Calculated properties

Formula & Space group & Functional & Unit cell volume (Z = 4) [Å³] & Volume per atom [Å³] \\
\hline
VTi2FeO7 & Cc, No. 9 & r2SCAN+U & 449.2 & 10.21 \\